Computed values

Crystal & Space group & System & Functional & Remark & Result \\
\hline
Sc-Mg-Cu compound Sc₃MgCu₈ & P3m1, no. 156 & - & DFT-r2SCAN & - & electric field gradient V_zz at Mg 0.29 ×10²¹ V/m²; electric field gradient asymmetry η at the magnesium nucleus 0.00; magnitude of the Mg quadrupole coupling constant 1.42 MHz; highest ν_NQR(Mg) 0.425 MHz \\
CsCo2PuCl8 & R32 & - & r2SCAN+U+rVV10 & - & formation energy -1.65 eV per atom \\
Sc-Hf-Al compound Sc₃Hf₂Al₃ & Immm, no. 71 & - & DFT-r2SCAN & - & bulk elastic modulus 89 GPa \\
Sr-Ca-Sn compound Sr₂CaSn₅ & Cmcm, no. 63 & (111) surface plane, Ca-terminated, with Sr beneath & DFT-r2SCAN & - & directionally averaged tensile surface stress 0.4 N/m \\
ThRu₂Si₂ (thorium ruthenium silicide) & I4/mmm, no. 139 & - & DFT-r2SCAN & - & L* value 72; colour parameter a* 0.00; b* value 4; CIE 1976 a,b chroma 4 \\
YPt₂/Si(100) metal-semiconductor junction & - & - & r2SCAN with HSE06 band edges & this method failed its lab check & φ_Bn 0.50 eV; φ_Bp 0.62 eV \\
Pb₆LaO₇Br & Cmcm, no. 63 & - & r2SCAN+rVV10 & - & pressure derivative of the band gap -69.4 meV/GPa; calculated V(dE_g/dV) 1.93 eV; calculated slope of the minimum direct gap vs. ln(V/V_0) 1.61 eV; K 27.8 GPa \\
amorphous Ge₃₄As₁₀Te₂₆Se₃₀ & - & - & r2SCAN+rVV10 & a learned potential made the glass; its conductivities tend to be high & k_min(300 K) in the Cahill-Pohl model 0.29 W/m-K; glass-limit thermal conductivity from Cahill's formula for T ≫ Θ_D 0.29 W/m-K; longitudinal elastic wave speed 2.44 km s⁻¹; transverse sound speed c_T 1.33 km s⁻¹ \\
Eu-Ga compound Eu₃Ga₅ & Cmcm, no. 63 & - & DFT-r2SCAN & - & Eu 5d projected DOS at the Fermi level (states/eV per Eu atom) 0.30; Eu 4f projected DOS at the Fermi level (states/eV per Eu atom) 0.72; Ga 4s projected DOS at the Fermi level (states/eV per Ga atom) 0.020; Ga 4p projected DOS at the Fermi level (states/eV per Ga atom) 0.21 \\
KNOF2 & Pnma & (001) surface, ending in O over N, 2 F, K and O & DFT-r2SCAN & - & occupied surface-state energy referenced to the valence band top 0.18 eV; directionally averaged tensile surface stress -0.1 N/m \\
Ni-Zn-In compound Ni₂Zn₃In & P6/mmm, no. 191 & - & DFT-r2SCAN & - & electric field gradient V_zz at Ni 0.99 ×10²¹ V/m²; electric field gradient asymmetry η at the nickel nucleus 0.00; magnitude of the Ni quadrupole coupling constant 3.87 MHz; highest ν_NQR(Ni) 1.94 MHz; electric field gradient V_zz at Zn 8.70 ×10²¹ V/m²; electric field gradient asymmetry η at the zinc nucleus 0.11 \\
MgCdGe2P4 & I-4 & - & DFT-r2SCAN & - & formation energy -0.29 eV per atom \\
Pt5Ag6 & C2/m & - & DFT-r2SCAN & - & Drude plasma energy ħΩ_p 5.09 eV; Fermi velocity v_F (rms) 5.43 ×10⁵ m/s; figure of merit ρ_0λ 12.1 ×10⁻¹⁶ Ω m²; minimum plasma energy ħω_p 3.97 eV; largest intraband plasma frequency 6.35 eV; figure of merit ρλ along the optimal transport axis 8.47 ×10⁻¹⁶ Ω m² \\
K2NbI2Br4 & C2/m & - & r2SCAN+rVV10 & - & mean K Bader volume 23.4 Å^3; mean Nb Bader volume 13.8 Å^3; mean I Bader volume 46.3 Å^3; mean Br Bader volume 38.0 Å^3 \\
Co₈TeO₁₀ & I-4m2, no. 119 & - & r2SCAN+U+rVV10 & - & mass density 5.30 g/cm3; formation energy with respect to competing phases 157 meV/atom \\
Y2Cu4Ga3Al & P-4m2 & - & DFT-r2SCAN & - & unscreened Drude plasma frequency ħω_p 5.94 eV; unscreened plasma energy (minimum over polarisation directions) 5.86 eV; lowest bulk plasmon energy 14.13 eV; plasmonic figure of merit −ε′/ε″ at 633 nm 1.1; total solar absorptance of an opaque surface 35 %; daylight transmittance of a 10 nm film 47 % \\